{"compound": "Sr4InO5", "space_group": "I4", "method": "DFT (r2SCAN)", "light transmittance τv of a 10 nm layer [%]": 95, "hyperbolic spectral bandwidth Δ(ħω) [eV]": 1.13, "avg. Im ε_inter for λ from 800 to 2500 nm": 0.00}